crystal & space group & method & result \\
\hline
LaBi2IO8 & Cmmm & r2SCAN meta-GGA & volume of the conventional unit cell 380.9 Å³; number of atoms in the cell 24 \\
ordered Hf$_{0.5}$Zr$_{1.5}$Sb & #1 & DFT (PBEsol) & cell volume 261.7 Å³; number of atoms in the cell 12 \\
kesterite copper zinc tin selenide & - & r2SCAN+SOC & volume of the unit cell 369.7 Å³; number of formula units Z 2 \\
S$_{3}$Sn$_{2}$Sr & #139 & DFT (PBEsol) & unit cell volume (Z = 2) 297.9 Å³ \\
AlGa$_{2}$N$_{3}$ & #71 & PET-OMat-S (machine-learned potential) & cell volume 111.9 Å³; number of formula units Z 2 \\
Ir$_{2}$PbSn$_{2}$ & #194 & r2SCAN meta-GGA & volume of the unit cell 213.3 Å³; number of formula units Z 2 \\
Br$_{3}$RbZn & #4 & r2SCAN meta-GGA & unit-cell volume (10 atoms) 383.1 Å³; volume per atom 38.31 Å³ \\
AgMgSr & #129 & PET-OMat-S (machine-learned potential) & conventional cell volume 173.4 Å³; number of formula units Z 2 \\
L12-ordered NiPt$_{3}$ & - & EAM (force field) & volume of the unit cell 55.49 Å³; number of formula units Z 1; volume per atom 13.87 Å³ \\
CaHNa$_{2}$Sb & #123 & PET-MAD-S 1.6 (machine-learned potential) & unit-cell volume (5 atoms) 107.0 Å³ \\
Cu$_{3}$Sn & #194 & DFT (PBEsol) & unit cell volume (8 atoms) 110.7 Å³; volume per atom 13.83 Å³ \\
LaLi$_{2}$Sb & #225 & DFT (PBE) & unit cell volume (Z = 4) 338.4 Å³ \\
C$_{3}$N$_{2}$TaTi$_{4}$ & #139 & r2SCAN meta-GGA & unit-cell volume 202.0 Å³; number of formula units Z 2 \\
tellurium(II) chloride & #5 & r2SCAN+D4 & unit cell volume 187.6 Å³; number of formula units Z 2 \\
Li2NiN & P-3m1 & r2SCAN meta-GGA & volume of the conventional unit cell (Z = 1) 42.52 Å³ \\
N$_{4}$Sc$_{3}$Ti & #221 & DFT (PBEsol) & cell volume V (Z = 1) 84.67 Å³ \\
AgHg$_{2}$InSe$_{4}$ & #121 & MS0 & volume of the unit cell 457.6 Å³; number of formula units Z 2 \\
AsLaPt & #109 & OFR2 & volume of the unit cell (Z = 4) 267.0 Å³; volume per atom 22.25 Å³ \\
ScGa2Al3 & P-4m2 & r2SCAN meta-GGA & unit cell volume 108.1 Å³; number of formula units Z 1; volume per atom 18.01 Å³ \\
BaHfO$_{6}$SrTi & #216 & r2SCAN meta-GGA & conventional cell volume 530.5 Å³; number of atoms in the cell 40 \\
La6Ir2Pt & P-31m & r2SCAN meta-GGA & cell volume (Z = 1) 304.8 Å³ \\
F$_{8}$OV$_{2}$ & #13 & HSE06 hybrid DFT & cell volume V (44 atoms) 782.8 Å³ \\
Sn4AsI5 & C2/m & PET-OMat-S (machine-learned potential) & unit cell volume (20 atoms) 785.3 Å³ \\
Al$_{8}$Fe$_{4}$Th & #139 & PET-OMat-S (machine-learned potential) & unit-cell volume 390.0 Å³; number of formula units Z 2 \\
ordered In$_{0.5}$Al$_{0.5}$S & #62 & rev-vdW-DF2 & unit-cell volume (16 atoms) 382.0 Å³ \\
MoNb$_{3}$S$_{8}$ & #160 & GFN1-xTB (tight binding) & unit cell volume (hexagonal axes, 36 atoms) 582.1 Å³ \\
CdI2-type stannic selenide & - & HSE06+D3 & unit cell volume 73.95 Å³; number of formula units Z 1 \\
NaZn$_{2}$ & #227 & r2SCAN meta-GGA & unit cell volume (Z = 8) 434.9 Å³ \\
CaCdO$_{6}$TeZn & #146 & SevenNet-0 (machine-learned potential) & volume of the unit cell (hexagonal axes) 389.2 Å³; number of atoms in the cell 30 \\
MgZnO2 & P4/mmm & DFT (PBEsol) & unit cell volume (4 atoms) 38.16 Å³; volume per atom 9.541 Å³ \\
AuBr$_{2}$I$_{2}$Tl & #15 & vdW-DF-C09 & conventional cell volume (Z = 4) 789.8 Å³ \\
Bi$_{2}$Cl$_{8}$Se$_{3}$Te & #1 & r2SCAN+D3(BJ) & conventional cell volume (14 atoms) 428.6 Å³ \\